formula, space group, functional, ⟨q_Bader⟩(Tl) [e], ⟨q_Bader⟩(Tb) [e], ⟨q_Bader⟩(Se) [e]
TlTbSe2, R-3m, r2SCAN+rVV10, 0.58, 1.87, -1.22